CaMn4O6 (P21) was studied in r2SCAN+U and HSE06, where its highest thickness-shear piezoelectric coupling K² equals 0.5 %, its largest effective transverse piezoelectric coefficient of a clamped film equals 0.29 C m⁻² and its maximum piezoelectric energy-harvesting figure of merit (FOM) equals 0.6 GPa.

TiVMo (#74) was studied in r²SCAN, where its closest V–Mo contact distance equals 2.55 Å and its closest Ti–V contact distance equals 2.98 Å.